Computed values

With r2SCAN meta-GGA, we obtain for Li₃Au in Fm3̄m (+3% strain along [001], no Poisson relaxation) an average nearest-neighbor distance of 2.736 Å, a min. Li–1NN distance of 2.736 Å and a longest Li–neighbour distance in the first coordination sphere of 2.736 Å.
Calculations on hcp rhenium in P6₃/mmc (+3% biaxial strain in (101̄0), no Poisson relaxation) with DFT (PBEsol) yield an average nearest-neighbor distance of 2.771 Å, a min. Re–1NN distance of 2.771 Å and a longest Re–neighbour distance in the first coordination sphere of 2.833 Å.
With DFT (PBEsol), we obtain for a V₂CSi(112̄0) slab in R3̄m (t_film = 7.2 Å) an average nearest-neighbor distance of 2.099 Å, a film thickness measured between the outermost atomic centers of 5.912 Å and a shortest interatomic distance d_min of 1.933 Å.
Calculations on sodium antimony hexafluoride in Fm3̄m (+3% strain along [111], no Poisson relaxation) with r2SCAN meta-GGA yield an average nearest-neighbor distance of 1.944 Å.
Calculations on RbO₃Br in R3m (+1% biaxial strain in (0001), no Poisson relaxation) with r2SCAN meta-GGA (remark: doubtful) yield an average nearest-neighbor distance of 1.953 Å.
With DFT (PBEsol), we obtain for antifluorite Be₂Si (+1% biaxial strain in (001), no Poisson relaxation) an average nearest-neighbor distance of 2.292 Å, a min. Si–1NN distance of 2.292 Å and a longest Si–neighbour distance in the first coordination sphere of 2.292 Å.
With DFT-LDA, we obtain for a (001) film of Pt₂Ni₃Cu (approximately 12 Å in thickness, {101}-oriented in the parent tetragonal frame, palladium in place of the outermost nickel) (remark: doubtful) an average nearest-neighbor distance of 2.509 Å, an out-of-plane distance between the outermost atoms of 10.62 Å and a shortest interatomic distance between a substituted site and the remainder of the film of 2.545 Å.
With DFT (PBEsol), we obtain for rubidium hydride in Fm3̄m (using the KH cell parameters) an average nearest-neighbor distance of 2.802 Å and a ⟨dNN⟩ (Rb site, 6-fold coordination) of 2.802 Å.
Calculations on NbRu2 in I4/mmm (on the lattice of MoRu2) with r2SCAN meta-GGA yield an average nearest-neighbor distance of 2.599 Å and a ⟨dNN⟩ (Nb site, 12-fold coordination) of 2.788 Å.
Calculations on D022 NbGa₃ (+1.5% biaxial strain in (001), no Poisson relaxation) with DFT (PBEsol) yield an average nearest-neighbor distance of 2.708 Å, a min. Nb–1NN distance of 2.708 Å and a longest Nb–neighbour distance in the first coordination sphere of 2.894 Å.
Calculations on a (110) film of caesium (approximately 8 Å thick, with Rb on the outermost Cs sites) with DFT (PBEsol) yield an average nearest-neighbor distance of 4.905 Å, an out-of-plane distance between the outermost atoms of 4.747 Å and a shortest interatomic distance between a substituted site and the remainder of the film of 5.222 Å.
With DFT (PBEsol), we obtain for a wurtzite zinc monoselenide(112̄0) slab in P6₃mc (t_film = 6.0 Å) an average nearest-neighbor distance of 2.387 Å, a film thickness measured between the outermost atomic centers of 4.263 Å and a shortest interatomic distance d_min of 2.364 Å.
With DFT (PBEsol), we obtain for an ordered Ga₀.₈Al₀.₂As(100) slab in I4̄ (t_film = 9.0 Å) an average nearest-neighbor distance of 2.506 Å, a film thickness measured between the outermost atomic centers of 7.847 Å and a shortest interatomic distance d_min of 2.451 Å.
With DFT (PBEsol), we obtain for Sr₂ZnN₂ in I4/mmm (+2.25% biaxial strain in (001), no Poisson relaxation) an average nearest-neighbor distance of 2.100 Å, a min. Sr–1NN distance of 2.506 Å and a longest Sr–neighbour distance in the first coordination sphere of 2.773 Å.
Calculations on a NiCuAl(010) slab in Cm (t_film = 6.8 Å) with DFT (PBE) yield an average nearest-neighbor distance of 2.445 Å, a film thickness measured between the outermost atomic centers of 5.668 Å and a shortest interatomic distance d_min of 2.365 Å.
With DFT (PBEsol), we obtain for LiNi₂Ge in Fm3̄m (using the LiNi₂Sn cell parameters) an average nearest-neighbor distance of 2.561 Å and a ⟨dNN⟩ (Ge site, 8-fold coordination) of 2.561 Å.
Calculations on a (110) film of SrHg (approximately 8 Å thick, with Ba on the outermost Sr sites) with DFT (PBE) yield an average nearest-neighbor distance of 3.416 Å, an out-of-plane distance between the outermost atoms of 6.183 Å and a shortest interatomic distance between a substituted site and the remainder of the film of 3.492 Å.
With DFT (PBE), we obtain for a ZnPb(110) slab in Pm3̄m (t_film = 15.5 Å) an average nearest-neighbor distance of 3.118 Å, a film thickness measured between the outermost atomic centers of 12.98 Å and a shortest interatomic distance d_min of 3.053 Å.
Calculations on the (100) surface of Ti4CS in I-4m2 (8.9 Å film) with DFT (PBE) yield an average nearest-neighbor distance of 2.135 Å, a film thickness measured between the outermost atomic centers of 7.718 Å and a shortest interatomic distance d_min of 2.014 Å.
With DFT (PBEsol), we obtain for Nb₂ZrC in P6₃/mmc (using the Nb₂InC cell parameters) an average nearest-neighbor distance of 2.386 Å and a ⟨dNN⟩ (Zr site, 12-fold coordination) of 3.083 Å.
With DFT (PBEsol), we obtain for magnesium aluminium oxide spinel in Fd3̄m (-4.5% biaxial strain in (001), no Poisson relaxation) an average nearest-neighbor distance of 1.865 Å, a min. O–1NN distance of 1.864 Å and a longest O–neighbour distance in the first coordination sphere of 1.890 Å.
With DFT (PBEsol), we obtain for ordered Mg₀.₇₅Zn₀.₂₅O in I4/mmm (+3.6% biaxial strain in (001), no Poisson relaxation) an average nearest-neighbor distance of 2.111 Å, a min. O–1NN distance of 2.096 Å and a longest O–neighbour distance in the first coordination sphere of 2.189 Å.
Calculations on caesium chloride in Fm3̄m (using the RbCl cell parameters) with DFT (PBEsol) yield an average nearest-neighbor distance of 3.272 Å and a ⟨dNN⟩ (Cs site, 6-fold coordination) of 3.272 Å.
Calculations on W₂Co₂CuAl₃ in Pmmm (+1.5% biaxial strain in (100), no Poisson relaxation) with DFT (PBE) yield an average nearest-neighbor distance of 2.590 Å, a min. W–1NN distance of 2.574 Å and a longest W–neighbour distance in the first coordination sphere of 2.802 Å.
Calculations on L21 HfNi₂Al (using the HfNi₂Ga cell parameters) with DFT (PBEsol) yield an average nearest-neighbor distance of 2.595 Å and a ⟨dNN⟩ (Al site, 8-fold coordination) of 2.595 Å.
With DFT (PBE), we obtain for a CoPt₂Ni(110) slab in Pmmm (t_film = 4.4 Å) an average nearest-neighbor distance of 2.564 Å, a film thickness measured between the outermost atomic centers of 2.200 Å and a shortest interatomic distance d_min of 2.519 Å.
Calculations on osmium(IV) oxide in P4₂/mnm (using the RhO₂ cell parameters) with DFT (PBEsol) yield an average nearest-neighbor distance of 1.931 Å and a ⟨dNN⟩ (Os site, 6-fold coordination) of 1.956 Å.
Calculations on a SrNi₂Ge₂(100) slab in I4/mmm (t_film = 4.1 Å) with DFT (PBEsol) yield an average nearest-neighbor distance of 2.430 Å, a film thickness measured between the outermost atomic centers of 2.384 Å and a shortest interatomic distance d_min of 2.320 Å.
Calculations on PbMg2N2 in P-3m1 (on the lattice of CaMg2N2) with DFT (PBEsol) yield an average nearest-neighbor distance of 2.199 Å and a ⟨dNN⟩ (Pb site, 6-fold coordination) of 2.689 Å.
With DFT (PBEsol), we obtain for B2 ScCu in Pm3̄m (using the ScPt cell parameters) an average nearest-neighbor distance of 2.824 Å and a ⟨dNN⟩ (Cu site, 8-fold coordination) of 2.824 Å.
With DFT (PBEsol), we obtain for MgPtSb in F4̄3m (using the YPtSb cell parameters) an average nearest-neighbor distance of 2.827 Å and a ⟨dNN⟩ (Mg site, 4-fold coordination) of 2.827 Å.
With DFT (PBEsol), we obtain for the (110) surface of FeAl in Pm-3m (8.0 Å film) an average nearest-neighbor distance of 2.476 Å, a film thickness measured between the outermost atomic centers of 6.542 Å and a shortest interatomic distance d_min of 2.462 Å.